Computed values

compound & space group & method & sizes of the largest moments within atomic spheres (Cr) [μB] \\
\hline
InCrF$_3$ & C2/m, #12 & HSE06 & 3.19 \\